{"compound": "La3NbO4Se2F2", "space_group": "Pnma", "system": "point defect V_F, crystallographic site 4c, frac. coords. [0.06, 0.25, 0.83]", "method": "r2SCAN with HSE06 band edges", "remark": "further charges may be stable; By its imaginary polar vibration the perfect crystal would distort at 0 K, and these numbers are for the undistorted form", "full width at half maximum of the emission band at 300 K for hole capture at charge 0 [eV]": 0.53}